Calculated properties

Within r²SCAN+U, orthorhombic CrLi2O3 (No. 36) is found to have a shear modulus μ of 35 GPa and an elastic modulus of 91 GPa. tetragonal CuSrF4 (No. 88) was studied in DFT-r2SCAN, where its shear modulus μ equals 25.1 GPa, its elastic modulus equals 66.8 GPa, its Poisson's ratio equals 0.33, its ρ equals 4.40 g/cc, its bulk modulus B equals 57.7 GPa and its A^U equals 1.6. Within r²SCAN+rVV10, rhombohedral ZnPdBa2 (No. 160) is found to have a shear modulus μ of 7.0 GPa, an elastic modulus of 18.7 GPa, a Poisson's ratio of 0.34, a ρ of 5.00 g/cc, a bulk modulus B of 18.2 GPa and an A^U of 2.5. tetragonal ZnHgMg2S4 (No. 121) was studied in DFT-r2SCAN, where its shear modulus μ equals 22.1 GPa, its elastic modulus equals 59.5 GPa, its Poisson's ratio equals 0.34, its ρ equals 4.07 g/cc, its bulk modulus B equals 63.3 GPa and its A^U equals 1.1.